Hf2La3O4N3 [Imm2]; r²SCAN; electron DOS effective mass 2.0 m_e; conduction band effective density of states Nc at 300 K 7.2e+19 per cm³; gap to the next-higher conduction band 0.31 eV; hole effective mass 0.99 m_e; density of states effective mass of holes 1.6 m_e; valence band effective density of states Nv at 300 K 4.9e+19 per cm³